Computed values

- triclinic C8H24Cl2AgN4O8 (P-1): rVV10 E_f -0.19 eV/atom
- monoclinic CeO5PTl (C2/c): r²SCAN E_f -2.62 eV/atom
- cubic CrO6PuRa2 (Fm-3m): r2SCAN+U E_f -2.98 eV/atom
- rhombohedral AlIn2N5Sc2 (R-3m): HSE E_f -0.91 eV/atom
- rhombohedral AsCl6Cs (R-3m): r²SCAN E_f -1.05 eV/atom
- face-centered cubic gadolinium metal: r²SCAN E_f 0.06 eV/atom
- trigonal CrCuF6Sr (P-31c): r2SCAN+U E_f -2.98 eV/atom
- trigonal BiBr6CdCs (P312): r2SCAN+rVV10 E_f -1.16 eV/atom
- orthorhombic Ca2Mg4Pd3Pt (Amm2): r2SCAN+SOC (remark: doubtful: it includes the strain energy of another functional's geometry) E_f -0.63 eV/atom
- rhombohedral AgCl6Ta (R-3): HSE E_f -1.24 eV/atom
- monoclinic Ce2Li3Se6Th (C2/m): r²SCAN E_f -1.84 eV/atom
- monoclinic Ca3PtSi3 (C2/m): r²SCAN E_f -0.79 eV/atom
- PdAg2Au2 (Pmmm), 1 + 1 superlattice: HSE (remark: doubtful: it includes the strain energy of another functional's geometry) E_f -0.11 eV/atom
- orthorhombic Hf2Ir3Ni3 (Pmmm): MACE-MPA-0 (machine-learned potential) E_f -0.66 eV/atom
- La3AuIn3Ge2 (P-62m): r²SCAN E_f -0.79 eV/atom
- monoclinic SSeSi (P21/c): r2SCAN+D3(BJ) E_f -0.66 eV/atom
- monoclinic Ca7Ga16PtS16Se16 (P2): r2SCANh E_f -1.17 eV/atom
- Dy4Si2O7S3 (I41/amd): r²SCAN E_f -3.19 eV/atom
- monoclinic Br2CoFK (P21/m): r2SCAN+U+rVV10 E_f -1.65 eV/atom
- orthorhombic B6Mn5 (Cmmm): r²SCAN E_f -0.42 eV/atom
- KNa3TiS4 (P-43m): LDA E_f -1.36 eV/atom
- rhombohedral MnPbPd6 (R-3m): r²SCAN E_f -0.32 eV/atom
- SrMgPd6 (P4/mmm): PET-MAD-S 1.6 (machine-learned potential) E_f -0.42 eV/atom
- monoclinic C13H11CuNO4 (Cc): r2SCAN+rVV10 E_f -0.29 eV/atom
- orthorhombic IrNZr3 (Cmcm): r2SCAN+rVV10 E_f -1.29 eV/atom
- La3Mg2P2S2 (R-3m): r2SCAN+rVV10 E_f -1.74 eV/atom
- In2Se3 (Cm): r2SCAN+rVV10 E_f -0.65 eV/atom [experiment: In2Se3 (SOL-A): formation enthalpy -78 kcal/mol (298 K)]
- Ti4Nb3In (P4/mmm): r²SCAN E_f -0.06 eV/atom
- orthorhombic ordered K0.5Li0.5F (Cmcm): r²SCAN E_f -3.04 eV/atom
- Sr2CaTe3 (P-3m1): HSE E_f -1.91 eV/atom
- In2SnTe (I-42d): r2SCAN+rVV10 E_f -0.20 eV/atom
- tetragonal CaMgPd2 (P4/mmm): r²SCAN E_f -0.63 eV/atom